r²SCAN predicts that CrV3P4 (Pm, no. 6) (biaxially strained by +1% in the (001) plane) has a longest distance from P to its first shell of neighbours of 2.847 Å and a strain normal to the (001) plane of -0.662 %.